Computed values

1. YWC2 in #62: DFT-r2SCAN unit cell volume (Z = 4) 208.3 Å³, volume per atom 13.02 Å³
2. LiMoOsIn in #216: DFT-PBEsol unit cell volume 239.7 Å³, number of formula units Z 4